DFT results

rhodochrosite (MnCO3) (R-3c), -1% uniaxial strain along [0001] / mBJ / max. atomic spin moment ms: 4.599 Bohr magnetons; vs measured: unstrained MnCO3 (calcite, R-3c): ordered moment = 5 μB (for Mn)
tetragonal copper magnesium aluminum telluride (CuMg2AlTe4) (I-42m) / DFT-HSE06 / calculated bandgap: 2.5 eV
tetragonal yttrium rhodium iridium silicide (Y2RhIr3Si4) (P-4m2) / DFT-r2SCAN / imaginary dielectric function ε2 (interband only) at 3 eV: 11 / imaginary dielectric function ε2 (interband only) at 5 eV: 9.1
Ti2Ta5V2Ge3C6 (P63/mmc) / DFT-r2SCAN / mean atomic volume: 12 Å³ per atom
SrCdNBr (R-3m) / PET-MAD-S 1.6+D3(BJ) (machine-learned potential) / lowest zone-center optical phonon frequency (negative if imaginary): 17.77 1/cm
tetragonal sodium thallium manganese chloride (NaTl2MnCl6) (I4/m) / r2SCAN+U+rVV10 / hull distance: 49 meV/atom / D_calc: 4.62 g/cc / ΔHf (incl. SOC): -1.366 eV atom⁻¹
monoclinic strontium niobium nitride (Sr2NbN3) (C2/c), H_i / DFT-HSE06 / (+1/-1) charge transition level above the VBM: 2.32 eV / (+1/-1) charge transition level below the CBM: 1.04 eV
AlF3 (Fd-3m) / a fit to the RPA's screening (on r2SCAN's bands) / range-separation parameter μ: 1.43 Å⁻¹